DFT results

Calculations on Y2NiF8 (C2/m) with r2SCAN+U yield a VB1–VB2 splitting in the spin channel of the VBM of 0.00 eV. Calculations on RbTlPuF6 (P-31c) with DFT-r2SCAN yield a VB1–VB2 splitting in the spin channel of the VBM of 0.00 eV and an E_VBM − E_VBM(opposite spin) of 1.36 eV. Calculations on Cs2ReBr6 (Fm-3m) with r2SCAN+rVV10 yield a VB1–VB2 splitting in the spin channel of the VBM of 0.13 eV. Calculations on Rb3Ce2PuSe6 (C2/m) with r2SCAN+rVV10 yield a VB1–VB2 splitting in the spin channel of the VBM of 0.00 eV and an E_VBM − E_VBM(opposite spin) of 1.59 eV. Calculations on Ba3Cr2PuO9 (P-3m1) with r2SCAN+U yield a VB1–VB2 splitting in the spin channel of the VBM of 0.00 eV. With r2SCAN+rVV10, we obtain for Cs2CoVSe4 (Fddd) a VB1–VB2 splitting in the spin channel of the VBM of 0.00 eV. With r2SCAN+U, we obtain for SrCoPaO5 (C2/c) a VB1–VB2 splitting in the spin channel of the VBM of 0.00 eV. Calculations on Sr2BiIrO6 (R-3) with DFT-r2SCAN yield a VB1–VB2 splitting in the spin channel of the VBM of 0.35 eV. With r2SCAN+U, we obtain for MnGeF4 (Pmn21) a VB1–VB2 splitting in the spin channel of the VBM of 0.00 eV. With r2SCAN+U+rVV10, we obtain for Rb2LiCrI6 (C2/m) a VB1–VB2 splitting in the spin channel of the VBM of 0.05 eV. With r2SCAN+U, we obtain for Na2MgMnCl6 (R3) a VB1–VB2 splitting in the spin channel of the VBM of 0.00 eV. Calculations on Sr2CoPdO6 (P-1) with r2SCAN+U yield a VB1–VB2 splitting in the spin channel of the VBM of 0.01 eV. With DFT-r2SCAN, we obtain for AgSiTeO6 (C2/c) a VB1–VB2 splitting in the spin channel of the VBM of 0.10 eV. Calculations on Ca3MnO4 (C2/m) with r2SCAN+U yield a VB1–VB2 splitting in the spin channel of the VBM of 0.01 eV. Calculations on Cu3CdTi4O12 (Im-3) with DFT-r2SCAN yield a VB1–VB2 splitting in the spin channel of the VBM of 0.00 eV. With r2SCAN+U+rVV10, we obtain for Cs2KMn2Cl7 (I4/mmm) a VB1–VB2 splitting in the spin channel of the VBM of 0.00 eV. With DFT-r2SCAN, we obtain for Ba2SrRhO6 (C2/m) a VB1–VB2 splitting in the spin channel of the VBM of 0.01 eV. Calculations on CuSeO3 (P21/c) with DFT-r2SCAN yield a VB1–VB2 splitting in the spin channel of the VBM of 0.00 eV. Calculations on KNa2UF6 (R3) with r2SCAN+U yield a VB1–VB2 splitting in the spin channel of the VBM of 0.03 eV. With DFT-r2SCAN, we obtain for Na3Y3PaS8 (R-3m) a VB1–VB2 splitting in the spin channel of the VBM of 2.36 eV and an E_VBM − E_VBM(opposite spin) of 2.34 eV. Calculations on Ba2AlCr2F11 (P32) with r2SCAN+U yield a VB1–VB2 splitting in the spin channel of the VBM of 0.00 eV and an E_VBM − E_VBM(opposite spin) of 0.01 eV. Calculations on antifluorite K2ReBr6 with r2SCAN+rVV10 yield a VB1–VB2 splitting in the spin channel of the VBM of 0.19 eV. With DFT-r2SCAN, we obtain for Ca2Cu(Te2O4F2)(TeO3)2 (P-1) a VB1–VB2 splitting in the spin channel of the VBM of 0.49 eV. With DFT-r2SCAN, we obtain for Y2Ru2O7 pyrochlore a VB1–VB2 splitting in the spin channel of the VBM of 0.00 eV.